Calculated properties

Formula; Symmetry; Theory; Magnitude of the Co quadrupole coupling constant [MHz]; Highest Co NQR frequency [MHz]; Palladium electric field gradient (V_zz) [×10²¹ V/m²]; Asymmetry parameter of the electric field gradient at Pd; Magnitude of the Pd quadrupole coupling constant [MHz]; Highest Pd NQR frequency [MHz]
PdCoTa; C2/m; r2SCAN meta-GGA; 5.76; 1.23; -3.60; 0.48; 57.4; 16.5